NbRu₂Cu (P4/mmm)
functional: MACE-MPA-0 (machine-learned potential)
remark: doubtful: it relaxed to a cell whose proportions differ from the given one's by over 8%
unit cell volume: 57.57 Å³
number of atoms in the cell: 4

Zr₄Ru₃Rh (Amm2)
functional: r²SCAN
unit cell volume (16 atoms): 283.7 Å³

Rh₃SnB (Pm3̄m)
functional: r²SCAN
unit cell volume (Z = 1): 69.55 Å³

Mg(N3)2 (P2/m)
functional: r²SCAN
unit cell volume (Z = 1): 107.1 Å³

AlGa₃Te₆ (P1)
functional: r²SCAN
unit cell volume: 324.1 Å³
number of formula units Z: 1

Pb₃MgZnTe₅ (R3m)
functional: PET-OMat-S (machine-learned potential)
unit cell volume (hexagonal axes): 937.6 Å³
number of formula units Z: 3

V7Cu3B2C6 (P6/mmm)
functional: GGA-PBE
unit cell volume (18 atoms): 162.2 Å³

Ag₈CuNi (Cmmm)
functional: HISS
unit cell volume: 327.4 Å³
number of atoms in the cell: 20
volume per atom: 16.37 Å³

Co₂Ni₂Cu (R3m)
functional: DFT-LDA
unit cell volume (hexagonal axes): 152.7 Å³
number of formula units Z: 3

Y₂Ir₂In (Immm)
functional: DFT-LDA
unit cell volume: 204.7 Å³
number of atoms in the cell: 10

L12 PtAu₃ (Pm3̄m)
functional: GGA-PBE
unit cell volume: 69.26 Å³
number of atoms in the cell: 4

AlTeI (R3̄m)
functional: r2SCAN+rVV10
unit cell volume (hexagonal axes): 636.3 Å³
number of formula units Z: 6

Cr₃SiB₄ (Pmmm)
functional: r²SCAN
unit cell volume: 66.80 Å³
number of atoms in the cell: 8

Pb₄Bi₂O (I4/mmm)
functional: vdW-DF-cx
unit cell volume: 411.4 Å³
number of formula units Z: 2

ordered ZnSn₀.₅Ge₀.₅N₂ (Pc)
functional: r²SCAN
unit cell volume: 198.7 Å³
number of atoms in the cell: 16
volume per atom: 12.42 Å³

TiFe₃Co₄ (P4/mmm)
functional: r²SCAN
unit cell volume (Z = 1): 95.20 Å³